Simulation summary

We ran r²SCAN on B1 scandium monoselenide (absolute temperature 600 K) and found that its median free path (heat carriers) is 7.3 nm, its median speed (heat carriers) is 3.0 km/s and its median lifetime (heat carriers) is 1.9 ps.